Computed values

1. ordered InP0.5As0.5 (Cm, No. 8): DFT-PBE volume of the conventional unit cell 447.9 Å³, number of atoms in the cell 16
2. Ni2CuZn (P4/mmm): DFT (r2SCAN) cell volume (4 atoms) 44.84 Å³
3. U2BiN2 (I4/mmm): MACE-MPA-0 (machine-learned potential) unit cell volume 190.1 Å³, number of atoms in the cell 10
4. Au5HCl4 (I4/mmm, No. 139): rVV10 conventional cell volume (Z = 2) 486.9 Å³, volume per atom 24.35 Å³
5. ZnIn2Se4 (P-42m, No. 111): HISS unit-cell volume (Z = 1) 189.4 Å³
6. Ca2La4In2SO (I4/mmm, No. 139): r²SCAN+D3(BJ)-ATM unit cell volume (20 atoms) 564.1 Å³
7. Si4GeC2Sn (Cm): GFN1-xTB (tight binding) conventional cell volume 279.2 Å³, number of atoms in the cell 16
8. MoWS2Te2 (P-6m2, No. 187): PBE+D3(BJ) cell volume 122.3 Å³, number of formula units Z 1, volume per atom 20.39 Å³
9. BaSF (C2/m, No. 12): WC unit cell volume (Z = 4) 265.8 Å³, volume per atom 22.15 Å³
10. Heusler Co2TaGa: DFT (r2SCAN) volume of the conventional unit cell (16 atoms) 206.6 Å³
11. ordered SnSSe0.75Te0.25 (P3m1, No. 156): DFT (LDA) unit cell volume (12 atoms) 284.7 Å³
12. RhCoNi2 (C2/m, No. 12): SevenNet-l3i5 (machine-learned potential) unit cell volume 93.22 Å³, number of formula units Z 2, volume per atom 11.65 Å³
13. NiSb2S4 (R-3m, No. 166): r²SCAN+rVV10 unit cell volume (hexagonal axes, Z = 3) 441.6 Å³
14. NiTe (R3m, No. 160): DFT-PBEsol unit cell volume (hexagonal axes) 332.7 Å³, number of atoms in the cell 18
15. TaWN (P3m1, No. 156): WC volume of the unit cell 38.23 Å³, number of formula units Z 1, volume per atom 12.74 Å³
16. Y5P4Sb (R-3m, No. 166): PET-OMAD-S (machine-learned potential) volume of the conventional unit cell (hexagonal axes) 695.5 Å³, number of formula units Z 3